Calculated properties

r2SCAN meta-GGA predicts that B₂Mo₃O₁₂ (Cm) has a density of 3.50 g/cm³, an energy above competing phases of 60 meV/atom and a cohesive energy of 5.88 eV/atom.